Task: estimate the LDA result for Pt3Zn [#139].
Answer: cell volume V 115.3 Å³ and number of formula units Z 2

Q: What does PET-OMat-S (machine-learned potential) give for V3GaN [#63]?
A: The volume of the unit cell is 240.5 Å³, the number of formula units Z is 4 and the volume per atom is 12.02 Å³.

Q: What does PBE give for TaSi4C5 [#160]?
A: The unit cell volume (hexagonal axes) is 338.2 Å³ and the number of atoms in the cell is 30.

Task: estimate the r²SCAN result for In5P2Sb3 [I-4m2].
Answer: unit cell volume 623.8 Å³ and number of formula units Z 2

Q: What does r2SCAN+rVV10 give for ZnRh2SnO6 [#12]?
A: The unit cell volume is 911.2 Å³ and the number of atoms in the cell is 80.

Q: What does TPSS give for RhAg [#221]?
A: The cell volume (Z = 1) is 31.20 Å³ and the volume per atom is 15.60 Å³.

Q: What does PBE give for NiAs-type PtSn [#194]?
A: The unit cell volume is 84.24 Å³ and the number of atoms in the cell is 4.

Q: What does RPBE give for SiO2 [#180]?
A: The volume of the unit cell is 127.6 Å³ and the number of formula units Z is 3.